[SevenNet-l3i5 (machine-learned potential)] Cu2 Pd3 Zn1 (P-3m1, no. 164): unit cell volume (Z = 1) = 83.49 Å³, volume per atom = 13.92 Å³